DFT results

* Sr9Y2Bi2Se9 (space group C2/m): r2SCAN formation energy -2.1 eV per atom
* Na2Sc2NpSe6 (space group C2/m): r2SCAN+rVV10 field gradient Vzz (Na) -0.174 ×10²¹ V/m², field gradient's asymmetry (Na) 0.16, quadrupole coupling size (Na) 0.437 MHz, highest NQR line (Na) 0.219 MHz, field gradient Vzz (Sc) 0.25 ×10²¹ V/m², field gradient's asymmetry (Sc) 0.26
* BaAgScTe2Se (space group Cmcm, #63), vacancy on the Te sublattice (V_Te): r2SCAN+rVV10 with HSE06 band edges (remark: further charges may be stable; By its imaginary polar vibration the perfect crystal would distort at 0 K, and these numbers are for the undistorted form) unpaired electrons (charge +2) 0.00, unpaired electrons (charge +1) 1, unpaired electrons (charge 0) 0.00
* La3YV4O16 (space group C222): r2SCAN with spin–orbit coupling valence spin splitting 0.00 meV, conduction spin splitting 0.00 meV
* LaPdIn2, slab cut parallel to the (001) plane, about 11 Å thick, with Zn for the outermost In: rev-vdW-DF2 work function 4.0 eV
* K5LiO2Po (space group P4/mmm, #123): r2SCAN static dielectric constant 7
* Ba2IrIn6 (space group P-3m1, #164): r2SCAN interband ε2 (0.5 eV) 89, interband ε2 (0.75 eV) 56, interband ε2 (1 eV) 47, interband ε2 (1.25 eV) 28, interband ε2 (1.5 eV) 24, interband ε2 (2 eV) 17
* film of a-Be0.9Mg0.1O on 4H-SiC: r2SCAN with hybrid band edges (remark: a learned potential made the glass) hole barrier 2.696 eV
* FeMn3Ni3 (space group R3m, #160), -0.8% uniaxial strain along [0001]: v2-sregTM density of states within about 0.2 eV of the Fermi level 1.494 states/eV per atom
* SrMn2H6 (space group P6/mmm, #191): PBEsol lowest optical phonon at the zone centre (negative if imaginary) 129.8 cm⁻¹
* LaCu2InSn (space group P4/nmm, #129): r2SCAN wavelength (dip in reflectance) 400 nm, reflectance (dip in reflectance) 43 %
* CoInTiTe3 (space group P21/m, #11): r2SCAN+rVV10 sizes of spin moments (with spin-orbit coupling, Co) 1.80 μB
* CdMnAl4Se8 (space group P-4, #81): r2SCAN+rVV10 distance to the next valence band of its spin 0.04 eV
* MgBeSi2P4 (space group I-4, #82): r2SCAN quadrupole coupling size (Be) 0.166 MHz, highest NQR line (Be) 0.083 MHz, field gradient Vzz (P) -7.74 ×10²¹ V/m², field gradient's asymmetry (P) 0.73
* La4Rh6O19 (space group I23, #197): r2SCAN net magnetic moment 0.3 μB per atom
* MnAu3S4 (space group I-42m, #121): MACE-MPA-0 (machine-learned potential) (remark: doubtful: it relaxed to a cell whose proportions differ from the given one's by over 8%) formation energy -0.1 eV per atom
* MgWC2 (space group R-3m), (01-12) surface: r2SCAN work function 4.7 eV
* CoNiZn2 (space group P4/mmm): r2SCAN absorption of a small sphere in water (400 to 700 nm) 20 μm²/μm³, absorption of a small sphere in water (700 to 1350 nm) 6.3 μm²/μm³
* CaPdSb2O6 (space group R3): HISS calculated band gap 2.7 eV
* thorium oxyselenide (space group P4/nmm, #129), Se on the O site (Se_O), in the growth that favours it most: r2SCAN with HSE06 band edges formation energy with Fermi level at valence band top (charge +1) 2.58 eV, formation energy with Fermi level at valence band top (charge 0) 2.61 eV
* TiNiRuIr (space group Pmmm, #47): r2SCAN colour CIELAB (L*) 85, colour CIELAB (a*) -2, colour CIELAB (b*) -1, colour CIELAB (C*) 3
* Mg3Cu4Ga2 (space group C2/m, #12): r2SCAN reflectance (450 nm) 54 %, reflectance (550 nm) 72 %, reflectance (633 nm) 78 %, reflectance (650 nm) 79 %
* CdI2 on PtSe2: r2SCAN+rVV10 with HSE06 band edges (remark: this method failed a lab check: barrier for holes) hole barrier from the lower sheet into the upper 0.860 eV
* Hf3Ni3As4 (space group I-43d, #220): r2SCAN shear modulus 75.2 GPa, Young's modulus 194 GPa, Poisson ratio 0.29, density 10.6 g/cm³, hydrostatic bulk modulus 156 GPa, universal anisotropy index 0.07
* X1-holmium monosilicate: r2SCAN (remark: 4f levels left out) energy above hull 11 meV/atom, density 7.41 g/cm³
* Hf2ZrTi3Ge2Si (space group Amm2, #38), on the lattice of ZrNb2Ti3Ge2Si: vdW-DF-cx density of states within about 0.2 eV of the Fermi level 0.555 states/eV per atom
* Rb2Ba6Sb5HO (space group I4/mcm, #140): r2SCAN+rVV10 energy above hull 16 meV/atom, cohesive energy 3.58 eV/atom, density 4.93 g/cm³, formation energy with spin-orbit coupling -1.300 eV/atom
* LiAl(PO4)(OH) (space group P-1): r2SCAN electrons per atom (filled shells, O 2p) 5.1, band centre from the valence band top (filled shells, O 2p) -2.91 eV
* Fe5(PO4)2(P2O7)2 (space group P21, #4): r2SCAN+U magnetisation 0.11 T
* Ca2NiO3F (space group P4/nmm): PBEsol volume 12 Å³ per atom
* Ba2VO4 (space group I4/mmm, #139): r2SCAN Neel temperature 88 K, mean field temperature 207 K, Curie Weiss temperature -198 K, magnon bandwidth 121 meV, fastest magnon speed 52 km/s
* Ta2NiS4 (space group P-3m1): r2SCAN+rVV10 log moment slope with log volume 0.54, hydrostatic bulk modulus 61.9 GPa